## Ta2CrS6 (space group C2/m)
rVV10 results
total magnetic moment: 2.41 μB/formula unit

## Cu2V2O7 (space group Fdd2)
r²SCAN results
total magnetic moment: 0.00 μB/formula unit

## CsLiZrSe3 (space group Cmcm)
r²SCAN results
total magnetic moment: 0.00 μB/formula unit

## Sn6(S6)(P2S6)6 (space group P1)
r²SCAN+rVV10 results
total magnetic moment: 0.00 μB/formula unit